Computed values

Calculations on the silver zinc indium selenide AgZn2InSe4 (space group I-42m) with a photovoltaic cell's simulation (drift-diffusion, with HSE06's gap and AMSET on r2SCAN's bands) yield a power conversion efficiency (PCE) under sunlight of 19.1 %, a J–V curve fill factor under solar irradiation of 78 %, a short-circuit current density J_sc normalized to solar irradiance of 298 mA/W and a PV cell open circuit voltage under solar irradiation of 0.82 V.